- C$_{12}$H$_{15}$NO$_{6}$ [#4]: r²SCAN+rVV10 electron density of states mass 20 m_e, effective density of conduction states at 300 K 2.2e+21 per cm³, distance to the next conduction band 0.00 eV, hole mass 38 m_e, hole density of states mass 18 m_e, effective density of valence states at 300 K 2e+21 per cm³
- SrCa$_{2}$As$_{2}$P [#38]: r²SCAN+rVV10 calculated band gap 0.3 eV